DFT results

Compound  Symmetry  Theory  Result
tetragonal Ba3Ge2  P43212, tetragonal  PET-OMAD-S (machine-learned potential)  unit cell volume (Z = 4) 657.7 Å³
alpha-Sn  Fd-3m, cubic  PBE+SOC  cell volume V (8 atoms) 298.9 Å³; volume per atom 37.36 Å³
SrSbN  P21/m  r²SCAN+D3(BJ)-ATM  volume of the conventional unit cell 142.4 Å³; number of formula units Z 2; volume per atom 23.73 Å³
face-centered cubic Au  -  r²SCAN  conventional cell volume (4 atoms) 70.14 Å³